First-principles data

Formula  Space group  Method  Result
AgNb3Ru3Te8  R3  DFT-PBEsol  unit-cell volume (hexagonal axes, 45 atoms) 1062 Å³; volume per atom 23.61 Å³
TaWMoN3  R3  DFT-r2SCAN  cell volume (hexagonal axes) 371.1 Å³; number of atoms in the cell 36